## rhombohedral MgSn(BO3)2 (R-3)
r²SCAN results
B–O nearest-neighbor distance: 1.38 Å
Sn–O nearest-neighbor distance: 2.07 Å
Mg–O nearest-neighbor distance: 2.11 Å

## BaAu2Al2 (I4/mmm)
r²SCAN results
Au–Al nearest-neighbor distance: 2.59 Å
Ba–Au nearest-neighbor distance: 3.55 Å

## cubic NaYbIrH6 (F-43m)
r²SCAN results
Ir–H nearest-neighbor distance: 1.67 Å
Na–H nearest-neighbor distance: 2.52 Å
Yb–H nearest-neighbor distance: 2.52 Å

## tetragonal Sc3IrPd2 (P4/mmm)
r²SCAN results
Sc–Ir nearest-neighbor distance: 2.80 Å
Sc–Pd nearest-neighbor distance: 2.84 Å

## orthorhombic VCr2Ge (Ama2)
r²SCAN results
nearest-neighbour Cr–Cr distance: 2.33 Å
V–Cr nearest-neighbor distance: 2.33 Å
Cr–Ge nearest-neighbor distance: 2.59 Å

## monoclinic La4Ni5Cu2 (P2/m)
r²SCAN results
nearest-neighbour Ni–Ni distance: 2.42 Å
Ni–Cu nearest-neighbor distance: 2.46 Å
La–Ni nearest-neighbor distance: 2.74 Å

## rhombohedral Li4Pa3HfSe8 (R-3m)
r²SCAN results
Hf–Se nearest-neighbor distance: 2.75 Å
Li–Se nearest-neighbor distance: 2.75 Å
Pa–Se nearest-neighbor distance: 2.90 Å

## cubic TiRuIrAl (F-43m)
r²SCAN results
Ru–Al nearest-neighbor distance: 2.62 Å
Ti–Ir nearest-neighbor distance: 2.62 Å
Ti–Ru nearest-neighbor distance: 2.62 Å

## orthorhombic Sc2Mg3Al2 (Cmmm)
r²SCAN results
nearest-neighbour Al–Al distance: 2.61 Å
Mg–Al nearest-neighbor distance: 2.85 Å
Sc–Al nearest-neighbor distance: 2.92 Å
nearest-neighbour Mg–Mg distance: 3.17 Å

## triclinic Li2AgNiCl6 (P1)
r2SCAN+U results
Ni–Cl nearest-neighbor distance: 2.34 Å
Li–Cl nearest-neighbor distance: 2.41 Å
Ag–Cl nearest-neighbor distance: 2.47 Å

## tetragonal cerium niobate
r2SCAN+U results
Nb–O nearest-neighbor distance: 1.87 Å
Ce–O nearest-neighbor distance: 2.47 Å

## orthorhombic Sc6PtCu2 (Immm)
r²SCAN results
nearest-neighbour Cu–Cu distance: 2.30 Å
Sc–Cu nearest-neighbor distance: 2.64 Å
Sc–Pt nearest-neighbor distance: 2.80 Å